First-principles data

Within r2SCAN, rhombohedral Rb$_{2}$LiAl$_{3}$H$_{12}$ [R$\bar{3}$m] is found to have a VB1–VB2 splitting of 0.00 eV.
Within r2SCAN, monoclinic FrAsBrF$_{3}$ [C2/m] is found to have a VB1–VB2 splitting of 0.23 eV.
tetragonal InAlN$_{2}$ [I$\bar{4}$2d] was studied in r2SCAN, where its VB1–VB2 splitting equals 0.05 eV.
Within r2SCAN+rVV10, orthorhombic Na2USe4 [#65] is found to have a VB1–VB2 splitting of 0.52 eV.
tetragonal CaAg$_{2}$SnS$_{4}$ [I$\bar{4}$2m] was studied in r2SCAN+rVV10, where its VB1–VB2 splitting equals 0.00 eV.
monoclinic RbGaCr$_{2}$O$_{8}$ [C2/m] was studied in r2SCAN, where its VB1–VB2 splitting equals 0.19 eV.
Within r2SCAN+rVV10, monoclinic C$_{13}$H$_{17}$BCl$_{2}$N$_{2}$ [Cc] is found to have a VB1–VB2 splitting of 0.00 eV.
Within r2SCAN+rVV10, tetragonal NaCdPS$_{4}$ [I$\bar{4}$] is found to have a VB1–VB2 splitting of 0.18 eV.
Within r2SCAN+rVV10, cubic Cs$_{2}$AgYCl$_{6}$ [Fm$\bar{3}$m] is found to have a VB1–VB2 splitting of 0.00 eV.
tetragonal KCuO [I4/mmm] was studied in r2SCAN, where its VB1–VB2 splitting equals 0.19 eV.
Within r2SCAN+rVV10, Tl4InSbCl12 [P4/mmm] is found to have a VB1–VB2 splitting of 0.00 eV.
orthorhombic C$_{2}$H$_{14}$N$_{6}$O$_{6}$P$_{2}$Zn [Fdd2] was studied in r2SCAN+rVV10, where its VB1–VB2 splitting equals 0.04 eV.
orthorhombic RbNa$_{2}$LiH$_{4}$ [Cmcm] was studied in r2SCAN, where its VB1–VB2 splitting equals 0.00 eV.
cubic Li$_{6}$GeBr$_{8}$ [Fm$\bar{3}$m] was studied in r2SCAN, where its VB1–VB2 splitting equals 1.24 eV.
triclinic C$_{19}$H$_{14}$O$_{2}$ [P$\bar{1}$] was studied in r2SCAN+rVV10, where its VB1–VB2 splitting equals 0.00 eV.
β-beryllium chloride was studied in r2SCAN, where its VB1–VB2 splitting equals 0.00 eV.
Cs2LaBiS4 [P2/m] was studied in r2SCAN+rVV10, where its VB1–VB2 splitting equals 0.56 eV.
Within r2SCAN, rhombohedral Li$_{4}$Tb$_{3}$BiS$_{8}$ [R$\bar{3}$m] is found to have a VB1–VB2 splitting of 0.64 eV.
Within r2SCAN+rVV10, monoclinic C$_{16}$H$_{13}$ClN$_{2}$O$_{3}$ [Cc] is found to have a VB1–VB2 splitting of 0.00 eV.
Within r2SCAN+rVV10, cubic K$_{6}$SrI$_{8}$ [Fm$\bar{3}$m] is found to have a VB1–VB2 splitting of 0.00 eV.
Within r2SCAN, Ho3CuSiS7 [P63] is found to have a VB1–VB2 splitting of 0.00 eV.
C12H8Cl6O2 [P-1] was studied in r2SCAN+rVV10, where its VB1–VB2 splitting equals 0.14 eV.
Within r2SCAN, Ba2Ta2O7 [C2/m] is found to have a VB1–VB2 splitting of 0.00 eV.
monoclinic FrHg$_{3}$F$_{7}$ [C2/m] was studied in r2SCAN, where its VB1–VB2 splitting equals 0.29 eV.